DFT results

Formula	Symmetry	Theory	Remark	Result
monoclinic K3SbCl7	Cm	r²SCAN+rVV10 shifted to the HSE06 gap	-	calculated onset–gap separation (E_onset − E_gap) 0.10 eV; threshold energy for direct absorption of 10 per micrometer 0.97 eV; α_dir(589 nm) 1.4 per μm; ideal solar cell efficiency η (thickness L = 0.5 μm, direct absorption) 10.1 %
trigonal Pu2ThO6	P-3m1	r²SCAN shifted to the HSE06 gap	-	calculated onset–gap separation (E_onset − E_gap) 0.71 eV; threshold energy for direct absorption of 10 per micrometer 2.99 eV; α_dir(589 nm) 0.00 per μm; ideal solar cell efficiency η (thickness L = 0.5 μm, direct absorption) 3.7 %
tetragonal ordered InSb0.5P0.5	I-42d	r²SCAN+rVV10 shifted to the HSE06 gap	-	calculated onset–gap separation (E_onset − E_gap) 0.13 eV; threshold energy for direct absorption of 10 per micrometer 2.14 eV; α_dir(589 nm) 9.2 per μm; ideal solar cell efficiency η (thickness L = 0.5 μm, direct absorption) 22.4 %
monoclinic AuRbSeS2	C2/c	r²SCAN+rVV10 shifted to the HSE06 gap	-	calculated onset–gap separation (E_onset − E_gap) 0.27 eV; threshold energy for direct absorption of 10 per micrometer 2.78 eV; α_dir(589 nm) 0.00 per μm; ideal solar cell efficiency η (thickness L = 0.5 μm, direct absorption) 9.3 %
orthorhombic BiNa5Te4	Immm	r²SCAN+rVV10 shifted to the HSE06 gap	-	calculated onset–gap separation (E_onset − E_gap) 0.53 eV; threshold energy for direct absorption of 10 per micrometer 2.41 eV; α_dir(589 nm) 3.3 per μm; ideal solar cell efficiency η (thickness L = 0.5 μm, direct absorption) 15.5 %
TlFeIrO6	P312	r²SCAN+U shifted to the HSE06 gap	-	calculated onset–gap separation (E_onset − E_gap) 0.08 eV; threshold energy for direct absorption of 10 per micrometer 1.37 eV; α_dir(589 nm) 40 per μm; ideal solar cell efficiency η (thickness L = 0.5 μm, direct absorption) 29.2 %
hexagonal BiRb6Sb	P-6m2	r²SCAN shifted to the HSE06 gap with spin–orbit coupling	-	calculated onset–gap separation (E_onset − E_gap) 0.19 eV; threshold energy for direct absorption of 10 per micrometer 1.48 eV; α_dir(589 nm) 20 per μm; ideal solar cell efficiency η (thickness L = 0.5 μm, direct absorption) 2.2 %
rhombohedral BaTl2Se2	R-3m	r²SCAN shifted to the HSE06 gap with spin–orbit coupling	-	calculated onset–gap separation (E_onset − E_gap) 0.28 eV; threshold energy for direct absorption of 10 per micrometer 2.49 eV; α_dir(589 nm) 1.1 per μm; ideal solar cell efficiency η (thickness L = 0.5 μm, direct absorption) 20.5 %
hexagonal yttrium manganate (YMnO3)	P63cm	r²SCAN+U shifted to the HSE06 gap	-	calculated onset–gap separation (E_onset − E_gap) 0.00 eV; threshold energy for direct absorption of 10 per micrometer 3.98 eV; α_dir(589 nm) 0.00 per μm; ideal solar cell efficiency η (thickness L = 0.5 μm, direct absorption) 10.6 %
orthorhombic Gd2CN3I	Cmmm	r²SCAN shifted to the HSE06 gap	-	calculated onset–gap separation (E_onset − E_gap) 0.72 eV; threshold energy for direct absorption of 10 per micrometer 4.08 eV; α_dir(589 nm) 0.00 per μm; ideal solar cell efficiency η (thickness L = 0.5 μm, direct absorption) 2.2 %
trigonal RhLiS2	P-3m1	r²SCAN shifted to the HSE06 gap	-	calculated onset–gap separation (E_onset − E_gap) 0.25 eV; threshold energy for direct absorption of 10 per micrometer 2.28 eV; α_dir(589 nm) 0.00 per μm; ideal solar cell efficiency η (thickness L = 0.5 μm, direct absorption) 16.0 %
NiW3(PO4)6	P1	r²SCAN+U shifted to the HSE06 gap	-	calculated onset–gap separation (E_onset − E_gap) 0.07 eV; threshold energy for direct absorption of 10 per micrometer 3.12 eV; α_dir(589 nm) 0.68 per μm; ideal solar cell efficiency η (thickness L = 0.5 μm, direct absorption) 21.6 %
orthorhombic GaPdCuO4	Imma	r²SCAN shifted to the HSE06 gap	-	calculated onset–gap separation (E_onset − E_gap) 0.38 eV; threshold energy for direct absorption of 10 per micrometer 1.29 eV; α_dir(589 nm) 59 per μm; ideal solar cell efficiency η (thickness L = 0.5 μm, direct absorption) 18.8 %
LiCe2ScS5	Cmc21	r²SCAN shifted to the HSE06 gap	-	calculated onset–gap separation (E_onset − E_gap) 0.03 eV; threshold energy for direct absorption of 10 per micrometer 3.53 eV; α_dir(589 nm) 4.4 per μm; ideal solar cell efficiency η (thickness L = 0.5 μm, direct absorption) 28.7 %
monoclinic Pb3Ba2O8	C2/m	r²SCAN shifted to the HSE06 gap	-	calculated onset–gap separation (E_onset − E_gap) 0.41 eV; threshold energy for direct absorption of 10 per micrometer 3.45 eV; α_dir(589 nm) 0.00 per μm; ideal solar cell efficiency η (thickness L = 0.5 μm, direct absorption) 5.3 %
monoclinic Pb3SI3Br	P21/m	r²SCAN+rVV10 shifted to the HSE06 gap	-	calculated onset–gap separation (E_onset − E_gap) 0.37 eV; threshold energy for direct absorption of 10 per micrometer 3.50 eV; α_dir(589 nm) 0.00 per μm; ideal solar cell efficiency η (thickness L = 0.5 μm, direct absorption) 4.9 %
monoclinic CuSrSbSe3	P21/m	r²SCAN+rVV10 shifted to the HSE06 gap	-	calculated onset–gap separation (E_onset − E_gap) 0.49 eV; threshold energy for direct absorption of 10 per micrometer 2.54 eV; α_dir(589 nm) 1.7 per μm; ideal solar cell efficiency η (thickness L = 0.5 μm, direct absorption) 19.1 %
Li2Tl2PaSe4	C2/m	r²SCAN+rVV10 shifted to the HSE06 gap	-	calculated onset–gap separation (E_onset − E_gap) 0.05 eV; threshold energy for direct absorption of 10 per micrometer 3.88 eV; α_dir(589 nm) 0.79 per μm; ideal solar cell efficiency η (thickness L = 0.5 μm, direct absorption) 17.0 %
Rb3ScBi2	Ibam	r²SCAN+rVV10 shifted to the HSE06 gap	-	calculated onset–gap separation (E_onset − E_gap) 0.65 eV; threshold energy for direct absorption of 10 per micrometer 1.95 eV; α_dir(589 nm) 27 per μm; ideal solar cell efficiency η (thickness L = 0.5 μm, direct absorption) 15.5 %
monoclinic Pd2CuO5	C2/c	r²SCAN shifted to the HSE06 gap	-	calculated onset–gap separation (E_onset − E_gap) 0.12 eV; threshold energy for direct absorption of 10 per micrometer 2.01 eV; α_dir(589 nm) 13 per μm; ideal solar cell efficiency η (thickness L = 0.5 μm, direct absorption) 27.3 %
trigonal MoWTe2Se2	P3m1	r²SCAN shifted to the HSE06 gap with spin–orbit coupling	-	calculated onset–gap separation (E_onset − E_gap) 0.54 eV; threshold energy for direct absorption of 10 per micrometer 1.84 eV; α_dir(589 nm) 20 per μm; ideal solar cell efficiency η (thickness L = 0.5 μm, direct absorption) 18.2 %
orthorhombic TaTl3Se2S2	Fmm2	r²SCAN shifted to the HSE06 gap with spin–orbit coupling	-	calculated onset–gap separation (E_onset − E_gap) 0.38 eV; threshold energy for direct absorption of 10 per micrometer 2.82 eV; α_dir(589 nm) 0.00 per μm; ideal solar cell efficiency η (thickness L = 0.5 μm, direct absorption) 11.6 %
orthorhombic PbFr2O3	Cmcm	r²SCAN shifted to the HSE06 gap	-	calculated onset–gap separation (E_onset − E_gap) 0.14 eV; threshold energy for direct absorption of 10 per micrometer 3.37 eV; α_dir(589 nm) 0.00 per μm; ideal solar cell efficiency η (thickness L = 0.5 μm, direct absorption) 8.2 %
BaBiSe3	P212121	r²SCAN+rVV10 shifted to the HSE06 gap	-	calculated onset–gap separation (E_onset − E_gap) 0.43 eV; threshold energy for direct absorption of 10 per micrometer 1.82 eV; α_dir(589 nm) 27 per μm; ideal solar cell efficiency η (thickness L = 0.5 μm, direct absorption) 21.0 %
orthorhombic CuYCaTe2S	Cmcm	r²SCAN shifted to the HSE06 gap	-	calculated onset–gap separation (E_onset − E_gap) 0.63 eV; threshold energy for direct absorption of 10 per micrometer 2.88 eV; α_dir(589 nm) 3.6 per μm; ideal solar cell efficiency η (thickness L = 0.5 μm, direct absorption) 15.4 %
orthorhombic holmium manganite	-	r²SCAN+U shifted to the HSE06 gap	4f levels left out	calculated onset–gap separation (E_onset − E_gap) 0.77 eV; threshold energy for direct absorption of 10 per micrometer 2.95 eV; α_dir(589 nm) 0.019 per μm; ideal solar cell efficiency η (thickness L = 0.5 μm, direct absorption) 6.5 %
triclinic AgLi2P4O12	P-1	r²SCAN shifted to the HSE06 gap	-	calculated onset–gap separation (E_onset − E_gap) 0.03 eV; threshold energy for direct absorption of 10 per micrometer 2.51 eV; α_dir(589 nm) 0.00 per μm; ideal solar cell efficiency η (thickness L = 0.5 μm, direct absorption) 3.3 %
monoclinic Cd3NaRbS4	Cm	r²SCAN+rVV10 shifted to the HSE06 gap	-	calculated onset–gap separation (E_onset − E_gap) 0.21 eV; threshold energy for direct absorption of 10 per micrometer 3.49 eV; α_dir(589 nm) 0.00 per μm; ideal solar cell efficiency η (thickness L = 0.5 μm, direct absorption) 11.6 %
Ca2EuV2O8	R-3m	r²SCAN shifted to the HSE06 gap	-	calculated onset–gap separation (E_onset − E_gap) 0.00 eV; threshold energy for direct absorption of 10 per micrometer 1.48 eV; ideal solar cell efficiency η (thickness L = 0.5 μm, direct absorption) 26.4 %
rhombohedral PuSc3Li4Se8	R-3m	r²SCAN shifted to the HSE06 gap	-	calculated onset–gap separation (E_onset − E_gap) 0.20 eV; threshold energy for direct absorption of 10 per micrometer 2.56 eV; α_dir(589 nm) 3.8 per μm; ideal solar cell efficiency η (thickness L = 0.5 μm, direct absorption) 25.3 %
triclinic Sb5P6O24	P1	r²SCAN shifted to the HSE06 gap	-	calculated onset–gap separation (E_onset − E_gap) 1.03 eV; threshold energy for direct absorption of 10 per micrometer 3.27 eV; α_dir(589 nm) 0.00 per μm; ideal solar cell efficiency η (thickness L = 0.5 μm, direct absorption) 2.9 %
monoclinic Bi7Cs3Se12	Cm	r²SCAN+rVV10 shifted to the HSE06 gap	-	calculated onset–gap separation (E_onset − E_gap) 0.44 eV; threshold energy for direct absorption of 10 per micrometer 2.21 eV; α_dir(589 nm) 6.5 per μm; ideal solar cell efficiency η (thickness L = 0.5 μm, direct absorption) 24.2 %